Calculations on CuHg2BS4 (#82) with r2SCAN meta-GGA yield a S_vib(50 K) of 51.2 J/(mol K), a S_vib(100 K) of 107.2 J/(mol K), a S_vib(200 K) of 196.8 J/(mol K), a S_vib(298 K) of 261.6 J/(mol K), a S_vib(600 K) of 390.4 J/(mol K) and a S_vib(1000 K) of 490.4 J/(mol K).

With r2SCAN meta-GGA, we obtain for RhF4 (#43) a S_vib(50 K) of 9.5 J/(mol K), a S_vib(100 K) of 31.5 J/(mol K), a S_vib(200 K) of 76.0 J/(mol K), a S_vib(298 K) of 112.5 J/(mol K), a S_vib(600 K) of 189.0 J/(mol K) and a S_vib(1000 K) of 250.5 J/(mol K).

Calculations on Ba6TeSe2S3 (#12) with r2SCAN+rVV10 yield a S_vib(50 K) of 83 J/(mol K), a S_vib(100 K) of 218 J/(mol K), a S_vib(200 K) of 402 J/(mol K), a S_vib(298 K) of 516 J/(mol K), a S_vib(600 K) of 722 J/(mol K) and a S_vib(1000 K) of 875 J/(mol K).

With r2SCAN meta-GGA, we obtain for CaScIrO6 (#163) a S_vib(50 K) of 13.5 J/(mol K), a S_vib(100 K) of 45.0 J/(mol K), a S_vib(200 K) of 116.1 J/(mol K), a S_vib(298 K) of 178.2 J/(mol K), a S_vib(600 K) of 313.2 J/(mol K) and a S_vib(1000 K) of 422.1 J/(mol K).

Calculations on KEuMo2O8 (P-1) with r2SCAN meta-GGA yield a S_vib(50 K) of 25 J/(mol K), a S_vib(100 K) of 83 J/(mol K), a S_vib(200 K) of 191 J/(mol K), a S_vib(298 K) of 275 J/(mol K), a S_vib(600 K) of 452 J/(mol K) and a S_vib(1000 K) of 596 J/(mol K).

With r2SCAN+rVV10, we obtain for C4H4BrCsN2O3 (#14) a S_vib(50 K) of 45 J/(mol K), a S_vib(100 K) of 105 J/(mol K), a S_vib(200 K) of 190 J/(mol K), a S_vib(298 K) of 255 J/(mol K), a S_vib(600 K) of 408 J/(mol K) and a S_vib(1000 K) of 555 J/(mol K).

Calculations on Mg2ScCr3Se8 (R-3m) with r2SCAN meta-GGA yield a S_vib(50 K) of 42 J/(mol K), a S_vib(100 K) of 141 J/(mol K), a S_vib(200 K) of 321 J/(mol K), a S_vib(298 K) of 445 J/(mol K), a S_vib(600 K) of 680 J/(mol K) and a S_vib(1000 K) of 857 J/(mol K).

With r2SCAN meta-GGA, we obtain for DyPS4 (#142) a S_vib(50 K) of 19.2 J/(mol K), a S_vib(100 K) of 57.0 J/(mol K), a S_vib(200 K) of 122.4 J/(mol K), a S_vib(298 K) of 170.4 J/(mol K), a S_vib(600 K) of 266.4 J/(mol K) and a S_vib(1000 K) of 340.8 J/(mol K).

Calculations on Cu2ZnMnS4 (I-42m) with r2SCAN meta-GGA yield a S_vib(50 K) of 28.8 J/(mol K), a S_vib(100 K) of 82.4 J/(mol K), a S_vib(200 K) of 177.6 J/(mol K), a S_vib(298 K) of 246.4 J/(mol K), a S_vib(600 K) of 379.2 J/(mol K) and a S_vib(1000 K) of 480.0 J/(mol K).

Calculations on MnS2O6F2 (#147) with r2SCAN+U+rVV10 yield a S_vib(50 K) of 28 J/(mol K), a S_vib(100 K) of 77 J/(mol K), a S_vib(200 K) of 160 J/(mol K), a S_vib(298 K) of 224 J/(mol K), a S_vib(600 K) of 371 J/(mol K) and a S_vib(1000 K) of 497 J/(mol K).

With r2SCAN+rVV10, we obtain for C4H3AgN2O (#14) a S_vib(50 K) of 23 J/(mol K), a S_vib(100 K) of 55 J/(mol K), a S_vib(200 K) of 108 J/(mol K), a S_vib(298 K) of 150 J/(mol K), a S_vib(600 K) of 256 J/(mol K) and a S_vib(1000 K) of 362 J/(mol K).

Calculations on SrMn2(P2O7)2 (#2) with r2SCAN+U yield a S_vib(50 K) of 23 J/(mol K), a S_vib(100 K) of 86 J/(mol K), a S_vib(200 K) of 223 J/(mol K), a S_vib(298 K) of 342 J/(mol K), a S_vib(600 K) of 620 J/(mol K) and a S_vib(1000 K) of 861 J/(mol K).

Calculations on MnGa2S4 (I-4) with r2SCAN meta-GGA yield a S_vib(50 K) of 20.3 J/(mol K), a S_vib(100 K) of 63.0 J/(mol K), a S_vib(200 K) of 141.4 J/(mol K), a S_vib(298 K) of 200.2 J/(mol K), a S_vib(600 K) of 315.0 J/(mol K) and a S_vib(1000 K) of 402.5 J/(mol K).

Calculations on HgGeTe (#156) with r2SCAN+rVV10 yield a S_vib(50 K) of 36.3 J/(mol K), a S_vib(100 K) of 75.9 J/(mol K), a S_vib(200 K) of 124.2 J/(mol K), a S_vib(298 K) of 153.3 J/(mol K), a S_vib(600 K) of 205.2 J/(mol K) and a S_vib(1000 K) of 243.3 J/(mol K).

Calculations on SnSb2Te4 (#166) with r2SCAN+rVV10 yield a S_vib(50 K) of 72.1 J/(mol K), a S_vib(100 K) of 164.5 J/(mol K), a S_vib(200 K) of 277.2 J/(mol K), a S_vib(298 K) of 345.1 J/(mol K), a S_vib(600 K) of 466.2 J/(mol K) and a S_vib(1000 K) of 555.1 J/(mol K). Measurements on it find a standard entropy of 361.6 J/(mol K) (298 K, EMF measurements).

Calculations on hexagonal SrAl2O4 (#173) with r2SCAN meta-GGA yield a S_vib(50 K) of 11.2 J/(mol K), a S_vib(100 K) of 35.7 J/(mol K), a S_vib(200 K) of 85.4 J/(mol K), a S_vib(298 K) of 128.8 J/(mol K), a S_vib(600 K) of 227.5 J/(mol K) and a S_vib(1000 K) of 310.1 J/(mol K). When SrAl2O4 (P21) is measured, the standard entropy is 108.8 J/(mol K) (298 K).

Calculations on LiCuVO4 (#74) with r2SCAN meta-GGA yield a S_vib(50 K) of 5.6 J/(mol K), a S_vib(100 K) of 26.6 J/(mol K), a S_vib(200 K) of 79.8 J/(mol K), a S_vib(298 K) of 126.7 J/(mol K), a S_vib(600 K) of 230.3 J/(mol K) and a S_vib(1000 K) of 314.3 J/(mol K).

Calculations on Sr2CaAlO4F (#69) with r2SCAN meta-GGA yield a S_vib(50 K) of 12.6 J/(mol K), a S_vib(100 K) of 54.0 J/(mol K), a S_vib(200 K) of 138.6 J/(mol K), a S_vib(298 K) of 205.2 J/(mol K), a S_vib(600 K) of 343.8 J/(mol K) and a S_vib(1000 K) of 453.6 J/(mol K).

With r2SCAN+rVV10, we obtain for Ag3CrSe4 (#215) a S_vib(50 K) of 87.2 J/(mol K), a S_vib(100 K) of 167.2 J/(mol K), a S_vib(200 K) of 280.8 J/(mol K), a S_vib(298 K) of 355.2 J/(mol K), a S_vib(600 K) of 492.0 J/(mol K) and a S_vib(1000 K) of 592.8 J/(mol K).

With r2SCAN meta-GGA, we obtain for Li4PbSnO6 (#5) a S_vib(50 K) of 18 J/(mol K), a S_vib(100 K) of 62 J/(mol K), a S_vib(200 K) of 163 J/(mol K), a S_vib(298 K) of 251 J/(mol K), a S_vib(600 K) of 436 J/(mol K) and a S_vib(1000 K) of 583 J/(mol K).

Calculations on Co3TeO8 (#166) with r2SCAN+U+rVV10 yield a S_vib(50 K) of 8 J/(mol K), a S_vib(100 K) of 30 J/(mol K), a S_vib(200 K) of 95 J/(mol K), a S_vib(298 K) of 164 J/(mol K), a S_vib(600 K) of 334 J/(mol K) and a S_vib(1000 K) of 476 J/(mol K).

Calculations on Ba2MnZn2As2O2 (#139) with r2SCAN meta-GGA yield a S_vib(50 K) of 35.1 J/(mol K), a S_vib(100 K) of 108.9 J/(mol K), a S_vib(200 K) of 227.7 J/(mol K), a S_vib(298 K) of 308.7 J/(mol K), a S_vib(600 K) of 459.9 J/(mol K) and a S_vib(1000 K) of 573.3 J/(mol K).

Calculations on AlGeTe (R-3m) with r2SCAN+rVV10 yield a S_vib(50 K) of 15.6 J/(mol K), a S_vib(100 K) of 38.7 J/(mol K), a S_vib(200 K) of 75.9 J/(mol K), a S_vib(298 K) of 102.0 J/(mol K), a S_vib(600 K) of 151.8 J/(mol K) and a S_vib(1000 K) of 189.6 J/(mol K).

Calculations on SrAlGeH (#156) with r2SCAN meta-GGA yield a S_vib(50 K) of 10.8 J/(mol K), a S_vib(100 K) of 34.8 J/(mol K), a S_vib(200 K) of 73.6 J/(mol K), a S_vib(298 K) of 101.2 J/(mol K), a S_vib(600 K) of 158.8 J/(mol K) and a S_vib(1000 K) of 206.0 J/(mol K).

With r2SCAN meta-GGA, we obtain for Sr5V3O12Br (P63/m) a S_vib(50 K) of 57 J/(mol K), a S_vib(100 K) of 172 J/(mol K), a S_vib(200 K) of 374 J/(mol K), a S_vib(298 K) of 525 J/(mol K), a S_vib(600 K) of 840 J/(mol K) and a S_vib(1000 K) of 1094 J/(mol K).

With r2SCAN meta-GGA, we obtain for AgInW2O8 (#13) a S_vib(50 K) of 26 J/(mol K), a S_vib(100 K) of 79 J/(mol K), a S_vib(200 K) of 180 J/(mol K), a S_vib(298 K) of 262 J/(mol K), a S_vib(600 K) of 439 J/(mol K) and a S_vib(1000 K) of 583 J/(mol K).

With r2SCAN+U, we obtain for Ca3Mo2O7 (#9) a S_vib(50 K) of 10 J/(mol K), a S_vib(100 K) of 49 J/(mol K), a S_vib(200 K) of 149 J/(mol K), a S_vib(298 K) of 235 J/(mol K), a S_vib(600 K) of 419 J/(mol K) and a S_vib(1000 K) of 565 J/(mol K).

Calculations on Ba2Sc2(B2O5)(BO3)2 (#15) with r2SCAN meta-GGA yield a S_vib(50 K) of 30 J/(mol K), a S_vib(100 K) of 97 J/(mol K), a S_vib(200 K) of 228 J/(mol K), a S_vib(298 K) of 338 J/(mol K), a S_vib(600 K) of 589 J/(mol K) and a S_vib(1000 K) of 806 J/(mol K).

With r2SCAN meta-GGA, we obtain for Sr4Al6O12Te (I-43m) a S_vib(50 K) of 55 J/(mol K), a S_vib(100 K) of 156 J/(mol K), a S_vib(200 K) of 340 J/(mol K), a S_vib(298 K) of 490 J/(mol K), a S_vib(600 K) of 819 J/(mol K) and a S_vib(1000 K) of 1092 J/(mol K).

With r2SCAN meta-GGA, we obtain for LaNiSi2 (#63) a S_vib(50 K) of 7.2 J/(mol K), a S_vib(100 K) of 31.2 J/(mol K), a S_vib(200 K) of 78.4 J/(mol K), a S_vib(298 K) of 112.8 J/(mol K), a S_vib(600 K) of 179.2 J/(mol K) and a S_vib(1000 K) of 229.2 J/(mol K).

Calculations on Sr3Pd2O6 (C2/c) with r2SCAN meta-GGA yield a S_vib(50 K) of 18 J/(mol K), a S_vib(100 K) of 67 J/(mol K), a S_vib(200 K) of 168 J/(mol K), a S_vib(298 K) of 251 J/(mol K), a S_vib(600 K) of 421 J/(mol K) and a S_vib(1000 K) of 558 J/(mol K).

Calculations on ScTi2O5 (Cc) with r2SCAN+U yield a S_vib(100 K) of 21.6 J/(mol K), a S_vib(200 K) of 76.8 J/(mol K), a S_vib(298 K) of 130.4 J/(mol K), a S_vib(600 K) of 248.8 J/(mol K) and a S_vib(1000 K) of 346.4 J/(mol K).